Calculated properties

Mo1 Ru5 Zr6 (#65) | r2SCAN | 4d-projected local density of states at the Fermi level per eV per zirconium atom 0.25 | 4d-projected local density of states at the Fermi level per eV per molybdenum atom 0.74 | 4d-projected local density of states at the Fermi level per eV per ruthenium atom 0.26
Ba2 O6 Sr1 W1 (#12) | HSE06 | calculated energy gap 4.3 eV